Computed values

Within DFT (r2SCAN), PdAu₆Sn in P6̄m2 is found to have an imaginary part of the interband dielectric function at 0.5 eV of 61, an imaginary part of the interband dielectric function at 0.75 eV of 73, an imaginary part of the interband dielectric function at 1 eV of 55, an imaginary part of the interband dielectric function at 1.25 eV of 40, an imaginary part of the interband dielectric function at 1.5 eV of 28 and an imaginary part of the interband dielectric function at 2 eV of 18. Within DFT (r2SCAN), La₆NiAl₂ in P6̄2m is found to have an imaginary part of the interband dielectric function at 0.5 eV of 113, an imaginary part of the interband dielectric function at 0.75 eV of 83, an imaginary part of the interband dielectric function at 1 eV of 62, an imaginary part of the interband dielectric function at 1.25 eV of 39, an imaginary part of the interband dielectric function at 1.5 eV of 30 and an imaginary part of the interband dielectric function at 2 eV of 20. Within DFT (r2SCAN), YIn₂Sn in I4̄m2 is found to have an imaginary part of the interband dielectric function at 0.5 eV of 57, an imaginary part of the interband dielectric function at 0.75 eV of 34, an imaginary part of the interband dielectric function at 1 eV of 36, an imaginary part of the interband dielectric function at 1.25 eV of 37, an imaginary part of the interband dielectric function at 1.5 eV of 38 and an imaginary part of the interband dielectric function at 2 eV of 47. Within DFT (r2SCAN), MoRu₃ in P6₃/mmc is found to have an imaginary part of the interband dielectric function at 3 eV of 43 and an imaginary part of the interband dielectric function at 5 eV of 10. Within DFT (r2SCAN), Ba₃Ag₂In₉ in Immm is found to have an imaginary part of the interband dielectric function at 3 eV of 12 and an imaginary part of the interband dielectric function at 5 eV of 3.8. Within DFT (r2SCAN), Ca₃InN in Pm3̄m is found to have an imaginary part of the interband dielectric function at 3 eV of 2.8 and an imaginary part of the interband dielectric function at 5 eV of 3.5. Within DFT (r2SCAN), La2AgGa10 in I4/mmm is found to have an imaginary part of the interband dielectric function at 3 eV of 19 and an imaginary part of the interband dielectric function at 5 eV of 6.0. Within DFT (r2SCAN), La3WC3 in Cmcm is found to have an imaginary part of the interband dielectric function at 0.5 eV of 14, an imaginary part of the interband dielectric function at 0.75 eV of 13, an imaginary part of the interband dielectric function at 1 eV of 10, an imaginary part of the interband dielectric function at 1.25 eV of 13, an imaginary part of the interband dielectric function at 1.5 eV of 12 and an imaginary part of the interband dielectric function at 2 eV of 14. CuAu-type LiBi was studied in DFT (r2SCAN), where its imaginary part of the interband dielectric function at 0.5 eV equals 31, its imaginary part of the interband dielectric function at 0.75 eV equals 15, its imaginary part of the interband dielectric function at 1 eV equals 4.6, its imaginary part of the interband dielectric function at 1.25 eV equals 2.2, its imaginary part of the interband dielectric function at 1.5 eV equals 1.2 and its imaginary part of the interband dielectric function at 2 eV equals 0.56. Ca2Cu5Zn4 in Fmmm was studied in DFT (r2SCAN), where its imaginary part of the interband dielectric function at 3 eV equals 5.8 and its imaginary part of the interband dielectric function at 5 eV equals 4.6. Within DFT (r2SCAN), Ca₂W₂N₅ in C2/m is found to have an imaginary part of the interband dielectric function at 0.5 eV of 0.00, an imaginary part of the interband dielectric function at 0.75 eV of 0.02, an imaginary part of the interband dielectric function at 1 eV of 0.61, an imaginary part of the interband dielectric function at 1.25 eV of 2.5, an imaginary part of the interband dielectric function at 1.5 eV of 2.9 and an imaginary part of the interband dielectric function at 2 eV of 4.3. SrCaNi3 in P3m1 was studied in r2SCAN+rVV10, where its imaginary part of the interband dielectric function at 3 eV equals 7.0 and its imaginary part of the interband dielectric function at 5 eV equals 3.2. Within DFT (r2SCAN), V₃Fe₅ in Im3̄m is found to have an imaginary part of the interband dielectric function at 3 eV of 27 and an imaginary part of the interband dielectric function at 5 eV of 7.4. Within r2SCAN+rVV10, Sr₂GaBi₄ in I4/mmm is found to have an imaginary part of the interband dielectric function at 3 eV of 4.0 and an imaginary part of the interband dielectric function at 5 eV of 5.4. Within DFT (r2SCAN), LaMgPt₂Si₂ in P3̄m1 is found to have an imaginary part of the interband dielectric function at 3 eV of 8.9 and an imaginary part of the interband dielectric function at 5 eV of 8.7. Within DFT (r2SCAN), Sr2NiAgSn4 in Amm2 is found to have an imaginary part of the interband dielectric function at 3 eV of 14 and an imaginary part of the interband dielectric function at 5 eV of 6.0. Within DFT (r2SCAN), Ta2FeCo in Amm2 is found to have an imaginary part of the interband dielectric function at 3 eV of 26 and an imaginary part of the interband dielectric function at 5 eV of 16. Within DFT (r2SCAN), Y₆Ni₂In in Immm is found to have an imaginary part of the interband dielectric function at 3 eV of 11 and an imaginary part of the interband dielectric function at 5 eV of 5.6. Within DFT (r2SCAN), WMoNiRu in Pmmm is found to have an imaginary part of the interband dielectric function at 0.5 eV of 85, an imaginary part of the interband dielectric function at 0.75 eV of 67, an imaginary part of the interband dielectric function at 1 eV of 55, an imaginary part of the interband dielectric function at 1.25 eV of 49, an imaginary part of the interband dielectric function at 1.5 eV of 39 and an imaginary part of the interband dielectric function at 2 eV of 35.